Computed values

Crystal & Space group & Theory & Result \\
\hline
Sn$_{2}$PdAg$_{5}$ & Pm & r2SCAN meta-GGA & cell volume 145.9 Å³; number of formula units Z 1; volume per atom 18.24 Å³ \\
ScMnNa$_{2}$Se$_{4}$ & P2/m & r2SCAN meta-GGA & unit cell volume 177.8 Å³; number of formula units Z 1 \\
Co & Im-3m & optB86b-vdW & volume of the conventional unit cell (2 atoms) 21.45 Å³ \\
Ba$_{3}$SSe$_{2}$ & Immm & DFT (PBEsol) & unit-cell volume (Z = 2) 409.6 Å³ \\
TaPdSi & Pnma & DFT (PBEsol) & unit cell volume (12 atoms) 177.0 Å³ \\
Sc$_{4}$MnS$_{5}$ & I4/m & r²SCAN+rVV10 & unit-cell volume 348.2 Å³; number of atoms in the cell 20 \\
ScBa$_{2}$O$_{3}$F & P4/nmm & r2SCAN meta-GGA & conventional cell volume (Z = 2) 234.4 Å³ \\
B1 NaH & - & r²SCAN0 & unit cell volume 109.4 Å³; number of atoms in the cell 8; volume per atom 13.68 Å³ \\
TiHfSr$_{2}$O$_{6}$ & P4/mmm & r2SCAN meta-GGA & cell volume 129.1 Å³; number of formula units Z 1; volume per atom 12.91 Å³ \\
AuCoO$_{2}$ & P6$_{3}$/mmc & r²SCAN+U & volume of the conventional unit cell (Z = 2) 87.84 Å³ \\
Y3TlZnP4 & P-43m & DFT (PBEsol) & conventional cell volume (9 atoms) 261.3 Å³ \\
Al$_{2}$LiLu$_{3}$ & P4/mmm & HSE06 hybrid DFT & cell volume 135.7 Å³; number of atoms in the cell 6 \\
RuCsP & P4/nmm & DFT (PBE) & unit-cell volume 204.2 Å³; number of formula units Z 2 \\
Bi$_{2}$Te$_{3}$ & Pnma & MACE-MPA-0+D3(BJ) (machine-learned potential) & unit cell volume 665.8 Å³; number of atoms in the cell 20; volume per atom 33.29 Å³ \\
L12 Ru$_{3}$Nb & Pm$\bar{3}$m & r2SCAN meta-GGA & unit-cell volume (4 atoms) 58.04 Å³ \\
Zn$_{3}$Cd$_{2}$S$_{3}$Se$_{2}$ & R3m & AM05 & cell volume V (hexagonal axes) 695.1 Å³; number of formula units Z 3 \\
BiYNa$_{2}$O$_{4}$ & P2/m & vdW-DF2 & unit cell volume (Z = 1) 122.8 Å³ \\
PtNi & R$\bar{3}$m & DFT (PBE) & volume of the unit cell (hexagonal axes) 81.36 Å³; number of formula units Z 3; volume per atom 13.56 Å³ \\
CdLiKS$_{2}$ & I$\bar{4}$m2 & PET-MAD-S 1.6 (machine-learned potential) & volume of the conventional unit cell 232.8 Å³; number of formula units Z 2; volume per atom 23.28 Å³ \\
Sc3MgN & Pm-3m & r2SCAN meta-GGA & conventional cell volume 91.90 Å³; number of formula units Z 1 \\
AgLiNaF$_{6}$ & P$\bar{3}$1c & SevenNet-l3i5 (machine-learned potential) & volume of the unit cell 247.8 Å³; number of atoms in the cell 18; volume per atom 13.77 Å³ \\
FeVKAs$_{2}$ & I$\bar{4}$m2 & r2SCAN meta-GGA & unit-cell volume 221.0 Å³; number of formula units Z 2 \\
MoWO$_{4}$ & Cm & DFT-LDA & unit cell volume 129.8 Å³; number of formula units Z 2; volume per atom 10.81 Å³ \\
BaHgPb & C2/m & r²SCAN+rVV10 & unit cell volume 389.5 Å³; number of atoms in the cell 12 \\
Mo$_{2}$WNb & Cmmm & r2SCAN meta-GGA & volume of the unit cell 129.7 Å³; number of atoms in the cell 8 \\
Ag$_{2}$Dy$_{2}$Ba$_{3}$O$_{5}$Te$_{2}$ & Cmcm & r²SCAN+rVV10 & unit-cell volume (Z = 4) 1173 Å³ \\
Ti$_{7}$Sb & Im$\bar{3}$m & DFT (PBE) & unit cell volume 281.3 Å³; number of atoms in the cell 16 \\
rhodplumsite (Pb$_{2}$Rh$_{3}$S$_{2}$) & - & r2SCAN meta-GGA & conventional cell volume (hexagonal axes, 21 atoms) 399.6 Å³ \\
HgP$_{4}$ & P2$_{1}$/c & DFT-LDA & unit cell volume (Z = 2) 202.7 Å³; volume per atom 20.27 Å³ \\
VCl$_{3}$ & P$\bar{1}$ & r²SCAN+U & unit cell volume (Z = 2) 197.4 Å³ \\
Cu$_{3}$Pd$_{2}$Sr$_{3}$ & Cmcm & r2SCAN meta-GGA & unit cell volume (Z = 4) 769.0 Å³; volume per atom 24.03 Å³ \\
TaRb$_{3}$Se$_{2}$Po$_{2}$ & Fmm2 & rev-vdW-DF2 & unit cell volume 1294 Å³; number of formula units Z 4 \\